optB86b-vdW run on Se7Y4 in No. 117 finished: cell volume (22 atoms) = 524.9 Å³
r²SCAN run on HgGaSeTe in P4/mmm finished: cell volume = 98.92 Å³, number of atoms in the cell = 4, volume per atom = 24.73 Å³
PBEsol run on B20 NiSi in No. 198 finished: cell volume = 89.20 Å³, number of formula units Z = 4
HSE06+D3 run on W4(N2H)(N3)23 in P1 finished: cell volume = 1156 Å³, number of formula units Z = 1, volume per atom = 15.21 Å³
r²SCAN run on Al3CuFeRu in No. 139 finished: cell volume (24 atoms) = 302.9 Å³
r2SCAN+rVV10 run on Br6MgRb2Sr in No. 14 finished: cell volume (Z = 2) = 669.2 Å³
SevenNet-l3i5 (machine-learned potential) run on Li2O in No. 141 finished: cell volume = 113.7 Å³, number of atoms in the cell = 12
r²SCAN run on Ba2Li3N4Nb in No. 15 finished: cell volume = 615.6 Å³, number of formula units Z = 4
PET-OMat-S (machine-learned potential) run on CdSSeZn in No. 156 finished: cell volume = 99.51 Å³, number of formula units Z = 1
MACE-MPA-0 (machine-learned potential) run on BiSb3Te6 in P21/m (remark: doubtful: it relaxed to a cell whose proportions differ from the given one's by over 8%) finished: cell volume (Z = 2) = 732.0 Å³
LDA run on InGaAl2N4 in P-42m finished: cell volume = 93.07 Å³, number of formula units Z = 1
PBEsol run on PbHg2Sc3Hf3N5 in P3m1 finished: cell volume = 207.3 Å³, number of formula units Z = 1
LDA run on Mg3S2Se in No. 164 finished: cell volume = 106.8 Å³, number of atoms in the cell = 6
r²SCAN run on O4SiZn2-III in No. 62 finished: cell volume = 346.5 Å³, number of formula units Z = 4
MACE-MPA-0+D3(BJ) (machine-learned potential) run on BaZn2Pb3S6 in C2/m finished: cell volume (Z = 2) = 593.8 Å³, volume per atom = 24.74 Å³
r2SCAN+rVV10 run on Ag2TeSe in P1 finished: cell volume (8 atoms) = 207.9 Å³